Calculated properties

Li5ReO6 in C2/m, Li vacancy, site 4h at 0 0.17 0.5, in the growth that favours it most by r²SCAN with HSE06 band edges => charge-state +1 formation energy (EF at the VB maximum) 1.33 eV, charge-state 0 formation energy (EF at the VB maximum) 1.87 eV, charge-state -1 formation energy (EF at the VB maximum) 3.31 eV
cubic BaSnO3 in Pm-3m by derived from G0W0 from HSE06 => ΔEg (G₀W₀ − HSE06) 0.91 eV
Ga2NAs in R3m, neutral nitrogen vacancy, 28 atoms per supercell, pure elements as reference by PBEsol => defect formation energy 0.0 eV
Sn4PdNi2 in R-3m by r2SCAN => shear elastic modulus 49.7 GPa, elastic modulus (E) 130 GPa, Poisson's ratio (μ) 0.30, D_calc 8.69 g/cm³, bulk modulus 111 GPa, universal anisotropy index A^U 0.36
GaMnNa2F7 in P3121 by r²SCAN+U => largest sphere-integrated spin magnetic moment 4.22 μB, average spin splitting in the highest 1 eV of occupied states 0.005 eV, mean spin-splitting energy over the first 1 eV of the unoccupied bands 0.003 eV, altermagnetic stabilisation energy, min E_other − min EAM -0.1 meV per magnetic atom
InAl5As6 in C2 by PBEsol => atomic volume 24 Å³/atom
RbHg2Se2I in Cmcm by r²SCAN+rVV10 => occupied I 5p band center relative to the valence band maximum -0.80 eV
Cu2Rb3Br2Cl5 in I4/mmm by r²SCAN+rVV10 => distance between the nearest copper and chlorine atoms 2.39 Å, distance between the nearest copper and bromine atoms 2.53 Å, distance between the nearest rubidium and chlorine atoms 3.31 Å
Ca2Sr5 in C2/m, (110)-oriented surface, d_slab = 10.6 Å by PBEsol => electron work function 2.6 eV
HfZrGe2O8 in I-4m2, holes by r²SCAN with spin–orbit coupling => (PF/τ)_max (300 K) 23 ×10¹⁰ W/(m K² s), (PF/τ)_max (600 K) 47 ×10¹⁰ W/(m K² s), (PF/τ)_max (900 K) 58 ×10¹⁰ W/(m K² s)
Al3Ni2CoZr3 in P-62m by PBEsol => stiffness matrix element C33 165.1 GPa, stiffness matrix element C44 89.59 GPa, ν (Hill average) 0.341, polycrystalline longitudinal elastic wave velocity vl 5.917 km/s, vt (polycrystal) 2.910 km/s, θD from elastic constants 390.2 K
Mn9Te8 in P1 by r²SCAN+rVV10 => effective hole mass along a direction tilted 2° from the c axis 0.17 m₀, hole effective mass along a direction 18° from [1−10] 2.8 m₀, effective mass of holes at 25° to the bc-plane normal 4.2 m₀
YBa2O3 in P-3m1 by r²SCAN+rVV10, for its lowest face => surface energy 0.62 J m-2, work function 2.79 eV
Cs2KPbF8 in P2/m by r2SCAN => magnetization 0.045 T
Ir2RhScB in P4/mmm by r2SCAN => DOS(EF) 0.51 per eV per atom
Ru2NiCeB2 in Cmmm by r2SCAN => absolute value of the nuclear quadrupole coupling constant of ruthenium 77.8 MHz, max. NQR freq. (Ru) 21.2 MHz, Vzz(B) 0.31 ×10²¹ V/m², (Vxx − Vyy)/Vzz at the B site 0.25, absolute value of the nuclear quadrupole coupling constant of boron 0.302 MHz, max. NQR freq. (B) 0.152 MHz